DFT results

Ag2MgTiSe4 [I-4]; r2SCAN+rVV10 and r2SCAN; largest effective e<sub>31</sub> of a substrate-clamped film: 0.36 C/m2; highest figure of merit for piezoelectric energy harvesting: 1.4 GPa